## Mg₂AsN₃ in Cmc2₁, holes
r²SCAN with spin–orbit coupling results
peak relaxation-time-normalized power factor at 300 K with S at least 100 μV K⁻¹ in absolute value: 17 ×10¹⁰ W/(m K² s)